RuS2 (#61) was studied in r2SCAN, where its magnetic moment equals 0.00 μB/formula unit.

MgHgCd2Te4 (I-42m) was studied in r2SCANh, where its magnetic moment equals 0.00 μB/formula unit.

GeO2 (P21/c) was studied in HSE06, where its magnetic moment equals 0.00 μB/formula unit.

BaAuBe (P63/mmc) was studied in r2SCAN+rVV10, where its magnetic moment equals 0.00 μB/formula unit.

Within LDA, Fe6AlGaGe4 (#71) (remark: another spin order may be lower) is found to have a magnetic moment of 8.64 μB/formula unit.

YNi4Ga (Cmmm) was studied in r2SCAN, where its magnetic moment equals 0.00 μB/formula unit.

InMoO4 (#15) was studied in r2SCAN+U, where its magnetic moment equals 0.00 μB/formula unit.

Within PBE, BaGeN2 (#64) is found to have a magnetic moment of 0.00 μB/formula unit.

Cu4FeGaRh4O11 (#156) was studied in r2SCAN+U (remark: the magnetic order is undecided), where its magnetic moment equals 0.00 μB/formula unit.

Within r2SCAN, NiPd2Cu (R-3m) is found to have a magnetic moment of 1.33 μB/formula unit.

Within r2SCAN, YPd3Be (#221) is found to have a magnetic moment of 0.00 μB/formula unit.

Within PBE, SrRuO3 (#127) (remark: another spin order may be lower) is found to have a magnetic moment of 1.71 μB/formula unit.

Within r2SCAN, Zr26Ni27Sn27 (#216) (remark: the magnetic order is undecided) is found to have a magnetic moment of 0.00 μB/formula unit.

NpOI (#129) was studied in rVV10 (remark: other calculations of this phase find no net moment), where its magnetic moment equals 4.00 μB/formula unit.

U2Ru5B4 (#55) was studied in r2SCAN (remark: the magnetic order is undecided), where its magnetic moment equals 3.84 μB/formula unit.

CaNiPI (R3m) was studied in PBE, where its magnetic moment equals 0.36 μB/formula unit.

cubic RbMnF3 was studied in PBE, where its magnetic moment equals 0.00 μB/formula unit.

Within r2SCAN+U, Rb7Mn2F11 (#65) is found to have a magnetic moment of 0.00 μB/formula unit.

Within PBEsol, MnP-type PdSn is found to have a magnetic moment of 0.00 μB/formula unit.

FeSi (#194) was studied in SCAN (remark: another spin order may be lower), where its magnetic moment equals 2.06 μB/formula unit.

Within r2SCAN, Ba2MnZrS6 (#14) is found to have a magnetic moment of 0.00 μB/formula unit.

SrAuSn3 (I4mm) was studied in PBE, where its magnetic moment equals 0.00 μB/formula unit.

Within HSE06, LiY7Ni7TiF40 (#1) (remark: the magnetic order is undecided) is found to have a magnetic moment of 2.00 μB/formula unit.

Within PBEsol, CrCoF6 (#148) is found to have a magnetic moment of 1.00 μB/formula unit.